First-principles data

Calculations on La2PdS5 [Pc] with PET-MAD, harmonic, on a structure that the potential relaxed and DFT didn't yield a frequency of the softest zone-centre optic mode with a machine-learning interatomic potential (negative when imaginary) of 13 cm-1, a MLIP highest zone-center phonon frequency without the non-analytical correction of 443 cm-1, a lowest phonon frequency at cell-doubling wavevectors from a machine-learning potential (negative if imaginary) of 6 cm-1, an imaginary soft-mode frequency from an ML potential (most negative value, 0 if none) of 0 cm-1, a highest phonon wavenumber calculated with a machine-learning force field of 443 cm-1 and a MLIP-predicted mean phonon wavenumber of 192 cm-1.
Calculations on NbPtAl2 [P4/mmm] (+1.5% uniaxial strain along [001]) with optB88-vdW yield a mean atomic volume of 16.0 Å3/atom.
With r²SCAN, we obtain for Hf4NbIr3 [I4/mmm] a formation enthalpy of -0.80 eV atom⁻¹.
With r²SCAN, we obtain for BaGaPO [P3m1] a barium 5p occupation number per atom of 5.9, an occupied Ba 5p band center relative to the valence band maximum of -11.88 eV, a gallium 4s occupation number per atom of 0.9, an occupied Ga 4s band center relative to the valence band maximum of -6.28 eV, a gallium 4p occupation number per atom of 1.6 and an occupied Ga 4p band center relative to the valence band maximum of -3.89 eV.
With r2SCAN shifted to the HSE06 gap, we obtain for Ba3CaRu2O9 [P6_3/mmc] a static refractive index n(0) of 2.25, a high-frequency relative permittivity of 5.05, a refractive index n (λ = 589 nm) of 2.40, a long-wavelength birefringence of 0.141, an optical anisotropy Δn (589 nm) of 0.253 and an energy at which direct absorption first reaches 1 per micrometre of 2.82 eV.
With r2SCAN+U, we obtain for CaCrSi2O6 [Pbca] a ⟨q_Bader⟩(Ca) of 1.61 e, a ⟨q_Bader⟩(Cr) of 1.48 e, a ⟨q_Bader⟩(Si) of 3.32 e and a ⟨q_Bader⟩(O) of -1.62 e.
With r2SCAN+rVV10, we obtain for C15H10BBrF2N2 [P-1] a calculated band gap E_g of 1.78 eV.
Calculations on KInNbCl6 [P-31c] with r2SCAN+rVV10 yield a mean atomic volume of 29.9 Å3/atom.
Calculations on Mn3Pd2Ni [Imma] with PBEsol+DMFT yield a maximum long-time d-shell magnetic moment in the paramagnetic phase of 3.908 μ_B and a largest instantaneous d-shell moment m_inst of 3.995 μ_B.
With r²SCAN, we obtain for Na2CuSi4O10 [P-1] a hole mass 2° off the a-axis of 16 m_0 and an effective hole mass along a direction tilted 8° from the c axis of 49 m_0.
Calculations on OsGe [P2_13] with TM yield a mean atomic volume of 14.4 Å3/atom.
With r²SCAN, we obtain for InF2 [C2/c] an E above hull of 0.0 meV atom⁻¹, a cohesive energy of 3.88 eV atom⁻¹ and a theoretical density of 5.13 g/cm³. When InF2 (phase not stated) is measured, the density is 6.1 g/cm³.
With r²SCAN, we obtain for ZnBeSe2 [Pna21] a band gap pressure coefficient of 73.7 meV/GPa, a calculated band gap volume deformation potential of -5.29 eV, a calculated a_V (lowest direct gap) of -5.29 eV and a bulk modulus (K) of 71.8 GPa.
With r2SCAN+rVV10 with HSE06 band edges, we obtain for a ZnSiAs2(110) [I-42d]/ZnS(110) [F-43m] stack (remark: not checked against measurements) a valence band offset of ZnSiAs2 with respect to ZnS of 1.61 eV and a conduction band offset of ZnSiAs2 with respect to ZnS of -0.10 eV.
Calculations on NaInAs2O7 [C2/c] with r²SCAN yield a conduction-band density-of-states effective mass of 0.40 m_0, an effective DOS N_c (T = 300 K) of 6.3e+18 cm^-3, an E_CB2 − E_CB1 of 0.93 eV, a hole effective mass m_p* of 13 m_0, a m_dh* of 13 m_0 and a N_V (300 K) of 1.2e+21 cm^-3.
With r²SCAN, we obtain for the (100) surface of Mg2InGa2 [P4/mbm] (ending in half a plane of In over Ga) a work function φ of 4.05 eV.
With r²SCAN, we obtain for monoclinic barium bismuthate [C2/m] an elastic stiffness constant C46 of -1.7 GPa.
With r²SCAN, we obtain for LaGeNbO6 [P-31c] a mean atomic volume of 13.2 Å3/atom.
With r²SCAN, we obtain for TiRuOsSi [F-43m] a silicon 3p occupation number per atom of 2.8 and an occupied Si 3p band center relative to the valence band maximum of -5.30 eV.
With PBEsol, we obtain for FeNi5Pd [Imm2] a theoretical density of 9.656 g/cm³, an average nearest-neighbor distance of 2.435 Å, a cell length a of 2.532 Å, a b-axis length of 3.487 Å, a unit-cell edge length c of 17.75 Å and a mean bond length between the Pd site and its 12 nearest neighbours of 2.577 Å.
Calculations on V3GaC2 [P63/mmc] with r²SCAN yield a mean onsite force constant of the vanadium atoms of 277 N/m, a mean onsite force constant of the gallium atoms of 110 N/m and a mean onsite force constant of the carbon atoms of 292 N/m.
Calculations on TiTe3 [P21/m] (at 8 GPa) with LDA yield a near-Fermi-level density of states (DOS, window half-width ≈ 0.2 eV) of 0.403 states/eV per atom.
With PBEsol, we obtain for Na2Rh [Fm-3m] (at 3 GPa) a min. optical phonon freq. at Γ (imag. as negative) of 178.8 cm-1.
Calculations on CaAg4Al2 [I4/mmm] with derived from r2SCAN and from the RPA on the volume (on r2SCAN's orbitals) yield a decrease in size with the random phase approximation of -0.5 %.